First-principles data

According to r2SCAN, Nb3Cr8Si8 (space group Pnma) has a Nb 4d projected DOS at the Fermi level (states/eV per Nb atom) of 0.65, a Cr 3d projected DOS at the Fermi level (states/eV per Cr atom) of 0.92 and a Si 3p projected DOS at the Fermi level (states/eV per Si atom) of 0.11.
At the HSE06 level, K₂LiVAs₂ (space group Ibam) shows a calculated smallest direct band-gap energy Eg,dir of 0.84 eV.
According to r2SCAN, MgCd₄O₅ (space group I4/m) has a high-frequency dielectric constant of 5.17, an ionic dielectric constant of 19.3, a refr. index of 2.27, an optical anisotropy Δn of 0.033, a reflectance R (hν < Eg) of 0.151 and an electronic dipole polarizability of 17.2 Å³ per formula unit.
As measured, unstrained Mg3P2 (Ia-3) has a density of 2.1 g/cm³. At the HSE06 level, Mg₃P₂ (space group C2/m) (ε_biax = -0.8% in the (001) plane) shows a unit-cell parameter a of 15.59 Å, a b-axis lattice constant of 3.955 Å, a unit cell dimension c of 9.705 Å, a density ρ of 2.283 g/cm³, a mean NN distance of 2.521 Å and a shortest Mg–neighbor distance in the first coordination shell of 2.446 Å.
At the r2SCAN+rVV10 shifted to the HSE06 gap level, Tl₃TbEr₂Te₆ (space group C2/m) (remark: 4f levels left out) shows a calculated absorption onset energy minus bandgap of 1.42 eV, an absorption threshold for vertical transitions at α = 10 μm⁻¹ of 2.86 eV, a direct optical absorption coefficient α at λ = 589 nm of 0.066 per μm and an ideal solar cell efficiency for a 0.5 μm thick absorber with direct absorption only of 4.9 %.
According to r2SCAN, Ba₂Rh₅Sb₄ (space group Fmmm) has a ⟨ε2^inter⟩ (800–2500 nm) of 26.
According to HSE06 + SOC, the Cd₀.₄₃₇₅Hg₀.₅₆₂₅Te–Mg₀.₅Cd₀.₅Te heterointerface grown on CdTe(001) has an Ec(Cd₀.₅Mg₀.₅Te) - Ec(Hg₀.₅₆₂₅Cd₀.₄₃₇₅Te) of 1.143 eV, an Ev(Hg₀.₅₆₂₅Cd₀.₄₃₇₅Te) - Ev(Cd₀.₅Mg₀.₅Te) of 0.591 eV, a calculated energy gap of Cd0.4375Hg0.5625Te of 0.315 eV and a calculated energy gap of Mg0.5Cd0.5Te of 2.049 eV.
According to SOGGA11, IrAgCuAl (space group F-43m) has a N(E) within ~0.2 eV of EF of 0.363 states/eV per atom, a mean Fermi speed of 7.384 10⁵ m/s, a VRH shear modulus G of 29.51 GPa, a Young's modulus E in the Hill approximation of 83.59 GPa, a second-order elastic constant C11 of 170.0 GPa and a second-order elastic constant C12 of 164.1 GPa.